AgBaFSe [No. 129], (100) surface, outermost layer AgBaFSe, subsurface AgBaFSe | DFT (r2SCAN) | filled surface-state level above E_v: 0.31 eV | half the trace of the surface stress tensor (tensile positive): -0.2 N/m
amorphous germanium-antimony-tellurium-selenium (25 at.% Ge, 9 at.% Sb, 5 at.% Te and 61 at.% Se) | r²SCAN+rVV10 (remark: a learned potential made the glass; its conductivities tend to be high) | Cahill-Pohl minimum thermal conductivity at 300 K: 0.26 W/(m K) | high-temperature k_min from the Cahill model: 0.26 W/(m K) | longitudinal speed of sound: 2.21 km/s | transverse sound velocity v_t: 1.21 km/s